First-principles data

## 6-nm TiN containing (Zr, F) co-doped Σ5(210) grain boundaries
PBE with saddles results
GB energy: 0.064 J m⁻²